1. ZnBaOSe [Cmcm]: r2SCAN meta-GGA distance to the next valence band 0.30 eV